DFT results

HfPd5As [P4/mmm] by r²SCAN => E_f -0.68 eV atom⁻¹